Calculated properties

Crystal	Symmetry	System	Theory	Remark	Result	experimental value
MoAl3	C2/m	-	DFT (r2SCAN)	may be too low, without LO-TO splitting	highest phonon frequency 427 cm-1	-
Mg6CdZnO8	P4/mmm	point defect V(Zn)	r²SCAN with HSE06 band edges	further charges may be stable	unpaired electrons (charge -1) 1; unpaired electrons (charge -2) 0.00	-
KSnH	P21/m	-	hybrid DFT (HSE06)	-	calculated band gap 0.89 eV	-
Cu3WO6	Pa-3	-	r²SCAN+U	-	density 6.64 g/cm³; energy above competing phases 21 meV/atom	density 6620 kg/m³